| Formula | Space group | System | Theory | Remark | Result |
|---|---|---|---|---|---|
| Sc4Ni2Al | P63/mmc | - | r2SCAN meta-GGA | - | closest Sc–Ni contact distance 2.48 angstrom; closest Sc–Al contact distance 2.70 angstrom |
| Mo2Al13 | P-1 | - | r2SCAN meta-GGA | - | resistivity–mean free path product along the worst axis 42.7 ×10⁻¹⁶ Ω m² |
| TiCo4Ge6 | I-42m | (100) surface, 9.1 Å film | DFT-LDA | - | electronic DOS in a window of about ±0.2 eV centered on the Fermi energy 0.860 states/eV per atom; electron spin polarization in an energy window around EF -26.31 %; largest local magnetic moment (spin contribution) 1.055 μB |
| D022 ZrAl3 | - | - | LDA (VWN) | - | electronic DOS in a window of about ±0.2 eV centered on the Fermi energy 0.351 states/eV per atom; avg. Fermi velocity vF 5.830 10⁵ m/s |
| Rb3Pr2AcTe6 | C2/m | - | HSE06 hybrid DFT | 4f levels left out | computed direct band gap 2.56 eV; computed band gap including spin-orbit coupling 1.84 eV; computed minimum direct band gap with spin-orbit coupling 2.43 eV |
| CrSbO4 | I41md | - | r2SCAN+U | - | maximal altermagnetic spin-splitting energy 0.40 eV; average AM spin splitting 0.073 eV; stabilization energy of the best altermagnetic state over the best non-altermagnetic state 0.0 meV per magnetic atom |
| MnIrAl2 | I4/mmm | - | r2SCAN meta-GGA | - | unscreened Drude plasma energy 3.94 eV; smallest principal Drude plasma energy ħω_p 3.59 eV; lowest bulk plasmon energy 20.19 eV; solar absorptance at zero transmittance 47 %; visible light transmission (VLT) through a 10 nm film 20 %; width of the hyperbolic frequency range 0.00 eV |
| NiO (100)/rhombohedral GeTe (11-20) interface | - | - | r2SCAN+rVV10 | - | separation work 0.68 J/m2; shortest interatomic distance across the interface 2.83 angstrom; interface dipole Δ 0.13 eV |
| Li2PtH6 | Fm-3m | vacant Pt site | HSE06 hybrid DFT | - | charge-state transition level (+2/0) referenced to the VBM 3.55 eV; charge-state transition level (+2/0) under the CBM 0.35 eV |
| LaRu2Sb2 | Fmmm | - | PBEsol+DMFT | - | long-time d-shell moment in the paramagnet (maximum over sites) 0.066 μB; largest unscreened (instantaneous) d-shell local moment 1.442 μB; quasiparticle mass enhancement 1/Z 1.104 |
| Mn2InGa | P4/mmm | - | r2SCAN meta-GGA | - | computed bandgap energy 0.0 eV |
| Sr2GaGeN | P2_1/m | - | r2SCAN shifted to the HSE06 gap | - | static refractive index n(0) 3.29; optical permittivity ε_opt 10.8; refractive index at 589 nm 3.11; long-wavelength Δn 0.867; Δn at 589 nm 0.652; lowest photon energy with direct absorption coefficient α_dir ≥ 1 μm⁻¹ 1.37 eV |